DFT results

SrYAgS3 in C2/m was studied in r2SCAN, where its static dielectric constant ε0 equals 16.8.
Within PBEsol, Ca2GeO4 in Pbam is found to have a static dielectric constant ε0 of 24.0.
MoPO4 in Cmcm was studied in r2SCAN+U and HSE06, where its static dielectric constant ε0 equals 6.9.
SrMg2As2O8 in R-3 was studied in PBEsol (remark: doubtful: two programs disagree under PBEsol), where its static dielectric constant ε0 equals 25.7.
alpha-zirconium sulfate was studied in r2SCAN, where its static dielectric constant ε0 equals 11.1.
Within r2SCAN and r2SCAN+rVV10, Ba2SeS in I41/amd is found to have a static dielectric constant ε0 of 12.6.
Sr2As6O11 in P1 was studied in r2SCAN, where its static dielectric constant ε0 equals 11.1.
Sr6Te3Se2S in C2/m was studied in r2SCAN and r2SCAN+rVV10, where its static dielectric constant ε0 equals 10.5.
Within r2SCAN, alpha-zirconium tungstate is found to have a static dielectric constant ε0 of 11.5.
calcium acid pyrophosphate in C2/c was studied in r2SCAN, where its static dielectric constant ε0 equals 5.9.
Measurements on Al2O3 (phase not stated) find a static permittivity of 10 (ceramic, 298 K). Within HSE06, alumina in Cm is found to have a static dielectric constant ε0 of 7.5.
Within PBEsol, potassium thallium sulfide (KTlS2) in P-6m2 is found to have a static dielectric constant ε0 of 11.2.